DFT results

1. antimonous chloride (R3c): PBE+D3, averaged at 300 K mean hole mass 0.72 mₑ
2. AlSr₂SbO₆ (P4/mmm): a calculation of effective masses (r²SCAN on HSE06's structure, without spin-orbit coupling) mean hole mass 2.45 mₑ, density-of-states mass of the electrons 0.34 mₑ, electron mass in the lightest direction 0.34 mₑ, electron mass in the heaviest direction 0.35 mₑ, electrons' distance to the next band at their edge 3.01 eV, density-of-states mass of the holes 4.01 mₑ
3. Ag2GaSe2I (Cc): r²SCAN+rVV10, averaged at 300 K mean hole mass 0.69 mₑ
4. CaSb2Se2S2 (R-3m): r²SCAN+rVV10, averaged at 300 K mean hole mass 0.48 mₑ
5. PbSr₂Se₃ (I4/mmm): r²SCAN+rVV10, averaged at 300 K mean hole mass 0.25 mₑ
6. lithium tellurite (C2/c): r²SCAN+rVV10, averaged at 300 K mean hole mass 4.47 mₑ
7. Ra2BiSbO6 (Fm-3m): a calculation of effective masses (r²SCAN on HSE06's structure, without spin-orbit coupling) mean hole mass 0.70 mₑ, density-of-states mass of the electrons 0.84 mₑ, electron mass in the lightest direction 0.34 mₑ, electron mass in the heaviest direction 0.34 mₑ, electrons' distance to the next band at their edge 3.07 eV, density-of-states mass of the holes 2.77 mₑ
8. Mo₂TeS₃ (P3m1): r²SCAN+D4, averaged at 300 K mean hole mass 1.25 mₑ
9. calcium diiodide (P3̄m1): r²SCAN, averaged at 300 K mean hole mass 0.89 mₑ
10. In₂BaTe₄ (Ama2): r²SCAN+rVV10, averaged at 300 K mean hole mass 0.95 mₑ
11. HgBr (P-3m1): r²SCAN+rVV10, averaged at 300 K mean hole mass 0.94 mₑ
12. FeCaO₂ (P4̄m2): r²SCAN+rVV10, averaged at 300 K mean hole mass 1.79 mₑ